Simulation summary

We ran r2SCAN+rVV10 on RbLiPaS3 (space group P2_1/m, monoclinic) and found that its average electron effective mass is 14.00 m_e.
When Y3NbO7 (space group C222_1, orthorhombic) is calculated with DFT (r2SCAN), the average electron effective mass is 1.60 m_e.
We ran DFT (r2SCAN) on YInF6 (space group Fm-3m, cubic) and found that its average electron effective mass is 0.68 m_e.
We ran r2SCAN+rVV10 on Sn2GeSiO8 (space group Cmmm, orthorhombic) and found that its average electron effective mass is 0.26 m_e.